Computed values

1. γ′-Co3Ti: r2SCAN volume of the unit cell (Z = 1) 46.16 Å³
2. Li3SbSSe3 (R3m): r2SCAN volume of the unit cell (hexagonal axes) 750.6 Å³, number of formula units Z 3